Computed values

Calculations on Rh3NiGa2 (P-3m1, trigonal) with HISS yield a calculated E_gap of 0.0 eV.
With r2SCAN meta-GGA, we obtain for MnCoB (Pmma) (remark: metallic, and in good metals electrons carry most of the heat) a Pugh ratio (K/G) of 1.49, a longitudinal speed of sound of 7.75 km/s, a sound velocity vT (shear mode) of 4.61 km/s, a mean sound speed of 5.10 km/s, a Debye temperature of 723 K and a minimal lattice thermal conductivity (k_min) of 2.1 W/m-K.
Calculations on RbBa2PuO6 (P2_1/c, monoclinic) with r2SCAN+U yield a Rb-site Vzz of -4.70 ×10²¹ V/m², a (Vxx − Vyy)/Vzz at the Rb site of 0.33, a Rb quadrupolar coupling magnitude of 15.2 MHz, a highest pure quadrupole resonance frequency of rubidium of 7.71 MHz, a Ba-site Vzz of 10.2 ×10²¹ V/m² and a (Vxx − Vyy)/Vzz at the Ba site of 0.87.
With r2SCAN+rVV10, we obtain for Ba4SbAsCl2 (P2/m, monoclinic) a Sb-site Vzz of 5.91 ×10²¹ V/m², a (Vxx − Vyy)/Vzz at the Sb site of 0.19, a Sb quadrupolar coupling magnitude of 77.5 MHz, a highest pure quadrupole resonance frequency of antimony of 23.1 MHz, an As-site Vzz of 3.89 ×10²¹ V/m² and a (Vxx − Vyy)/Vzz at the As site of 0.23.
With r2SCAN shifted to the HSE06 gap, we obtain for NiSi3P4 (I-42m, tetragonal) a calculated excess of the optical onset over the energy gap of 0.38 eV, an absorption threshold for vertical transitions at α = 10 μm⁻¹ of 1.84 eV, a coefficient of direct absorption for 589 nm light of 20 per μm and a photovoltaic efficiency limit of a 0.5 μm film from direct optical transitions of 21.6 %.
With r2SCAN meta-GGA, we obtain for Y3CuAl2 (P4/mmm, tetragonal) an imaginary part of the interband dielectric function at 0.5 eV of 31, an imaginary part of the interband dielectric function at 0.75 eV of 23, an imaginary part of the interband dielectric function at 1 eV of 25, an imaginary part of the interband dielectric function at 1.25 eV of 26, an imaginary part of the interband dielectric function at 1.5 eV of 23 and an imaginary part of the interband dielectric function at 2 eV of 23.
With r2SCAN with HSE06 band edges, we obtain for F on O's site in anatase TiO2 (I41/amd) (in the growth that favours it most) (remark: further charges may be stable) a formation energy at the VBM for charge state +1 of -3.47 eV and a formation energy at the VBM for charge state 0 of 0.17 eV.
Calculations on Mg2Sn2As3P (C2, monoclinic) (evaluated at temperature T = 300 K) with r2SCAN+rVV10 yield a frequency at 50% cumulative lattice thermal conductivity for 100 nm grains of 52 cm^-1 and a frequency at 90% cumulative lattice thermal conductivity for 100 nm grains of 128 cm^-1.
Calculations on Sc2Ni3Ge5 (Ibam, orthorhombic) with r2SCAN meta-GGA yield a bulk modulus B0 of 126 GPa.
With r2SCAN meta-GGA, we obtain for alpha-trilithium borate a Frohlich constant for electrons of 2.66, an e⁻ polaron binding energy of 239 meV, an electron polaron effective mass of 1.2 m₀, a hole Fröhlich coupling constant of 7.40 and an effective longitudinal optical phonon frequency of 86 meV.
With r2SCAN+rVV10, we obtain for C12H12N2O4 (P-1, triclinic) an elastic shear modulus of 9.6 GPa, an elastic modulus of 24.8 GPa, a Poisson's ratio of 0.30, a density of 1.53 g/cm³, a bulk modulus (K) of 14.5 GPa and a Ranganathan–Ostoja-Starzewski anisotropy index of 7.7.
Calculations on a PtTe2/MoSe2 van der Waals heterostructure with HSE06 with r2SCAN's spin-orbit shift yield a calculated band gap Eg of MoSe2 of 1.79 eV and a calculated band gap Eg of PtTe2 of 0.646 eV.
With r2SCAN+rVV10, we obtain for 1L InSe supported on TaS2 an unrelaxed work of separation W_sep of 0.250 J/m², an interface distance d of 3.32 angstrom, a WF of the contact of 6.139 eV and a vacuum level (VL) shift due to the added sheet of -0.301 eV.
Calculations on ScCo2Ni4 (I4/mmm, tetragonal) with r2SCAN + spin-orbit coupling yield a spin magnetization of 0.73 T.
With r2SCAN meta-GGA, we obtain for YNi2C2 (Pm, monoclinic) a density of 6.41 g/cm³, an energy relative to the most stable decomposition products of 86 meV atom⁻¹, a cohesive energy (E_coh) of 6.01 eV/atom and an electronic DOS g(EF) of 0.35 per eV per atom.
Calculations on O-site C in delafossite LaCuO2 (R-3m, rhombohedral) with HSE06 hybrid DFT yield a (4+/3+) level relative to the valence band maximum of 0.46 eV, a (4+/3+) level's depth below the conduction band minimum of 3.40 eV, an acceptor ionization energy (0/1-) of 2.36 eV, a (0/1-) level's depth below the conduction band minimum of 1.51 eV, a (1-/2-) level relative to the valence band maximum of 3.00 eV and a (1-/2-) level's depth below the conduction band minimum of 0.87 eV.
With r2SCAN meta-GGA, we obtain for the (10-10) facet of vanadium aluminium carbide MAX phase (Al (out of V2Al) termination above 2 V (out of V2Al) and 2 C) a mean of the two principal surface stresses (tension positive) of 1.4 N/m.
Calculations on BaCaPdO3 (C2/m, monoclinic) with r2SCAN meta-GGA yield a Bader volume averaged over Ba sites of 22.7 Å^3, a Bader volume averaged over Ca sites of 12.0 Å^3, a Bader volume averaged over Pd sites of 16.1 Å^3 and a Bader volume averaged over O sites of 13.5 Å^3.
With r2SCAN meta-GGA, we obtain for CoCrS3 (P2_1/m, monoclinic) (evaluated at temperature T = 600 K) a median heat-carrier speed in the most thermally conductive direction of 2.5 km/s and a median heat-carrier lifetime in the most thermally conductive direction of 4.2 ps.
With r2SCAN meta-GGA, we obtain for perovskite CaTcO3 a ΔHf of -2.4 eV/atom.
With r2SCAN meta-GGA, we obtain for amorphous Al0.8Zr0.2O1.6 on GaN (remark: a learned potential made the glass) a mass density of the insulator of 3.49 g/cm³ and a high-frequency dielectric constant of the insulator of 3.03.
Calculations on ordered Ge0.5Sn0.5 (Pmna, orthorhombic) with HISS yield a calculated E_gap of 0.0 eV.
Calculations on SrMgZn2 (Pnma, orthorhombic) with r2SCAN meta-GGA yield a Sr-4d N(EF) per eV per Sr atom of 0.95 and a Zn-3d N(EF) per eV per Zn atom of 0.006.
Calculations on KLiYF5 (P21/c) with HSE06 hybrid DFT yield a calculated Eg^dir of 9.58 eV and a calculated band gap with SOC of 9.56 eV.
With r2SCAN meta-GGA, we obtain for LaRuPN (P4/nmm) a lightness in the CIE L*a*b* color space of 65, an a* of -2, a CIELAB b* (+ yellow, − blue) of 0.00 and a CIELAB chroma C* of 2.
Calculations on a sheet of Hf2VS3Se3 (Cm) (2 layers) with rVV10 yield a cleavage energy of 0.4 J/m².
Calculations on the (100) facet of MgMnGe (P4/nmm, tetragonal) (t_film = 5.7 Å) with r2SCAN+rVV10 (remark: doubtful) yield an electron work function of 4.3 eV.
With PET-MAD-S 1.6+D3(BJ) (machine-learned potential), we obtain for Bi4Sc4Se8TeS3 (Pm) a volume of 26 Å^3/atom.
With r2SCAN+U, we obtain for Ba3Ti2VO8 (P-3m1, trigonal) a n(O 2p) per atom summed over filled states of 5.0 and a band center ε_2p − E_VBM of occupied O states of -4.26 eV.
Calculations on the Zn vacancy in ordered ZnTe0.8S0.2 (Imm2, orthorhombic) (at (0, 0, 0), Wyckoff 2a) with r2SCAN+rVV10 with HSE06 band edges (remark: further charges may be stable) yield a (1-/2-) level relative to the valence band maximum of 0.67 eV and a (1-/2-) level's depth below the conduction band minimum of 1.29 eV.
With r2SCAN meta-GGA, we obtain for dilute C-site O in Dy5Ge3C (P6_3/mcm, hexagonal) (remark: Another defect let the crystal relax to a form that is 6 meV per atom lower, so the crystal may be unstable, though in a metal so small a gain may come from the sampling of k-points) a solution energy at the solubility limit of -0.40 eV and a solute-induced volume change of -8.8 Å³ per solute atom.
Calculations on RbAc2NpO6(O2) (P2/m) with r2SCAN meta-GGA yield a volume of 17 Å^3/atom.